DFT results

DFT-r2SCAN run on tetragonal Pt9 Ti2 Zr1 (No. 123) finished: unit-cell volume (Z = 1) = 185.6 Å³
DFT (LDA) run on trigonal N4 Nb1 Ta2 V1 (No. 156) finished: unit cell volume (Z = 1) = 96.17 Å³
SevenNet-0 (machine-learned potential) run on tetragonal neodymium cuprate (Nd₂CuO₄) (No. 139) finished: unit cell volume (14 atoms) = 194.9 Å³
DFT-r2SCAN run on cubic Nd1 Os4 P12 (No. 204) finished: unit cell volume (Z = 2) = 530.7 Å³
DFT-PBEsol run on monoclinic As1 Te2 (No. 12) finished: cell volume V = 329.6 Å³, number of formula units Z = 4
PET-OMat-S (machine-learned potential) run on WMoSi4 (P2) finished: cell volume V = 244.3 Å³, number of atoms in the cell = 18
DFT-r2SCAN run on TiVCo2P2 (P-4m2) finished: cell volume = 77.92 Å³, number of atoms in the cell = 6, volume per atom = 12.99 Å³
SevenNet-0 (machine-learned potential) run on orthorhombic Nb1 O6 Sb1 Sr2 (No. 25) finished: volume of the conventional unit cell (Z = 1) = 166.3 Å³, volume per atom = 16.63 Å³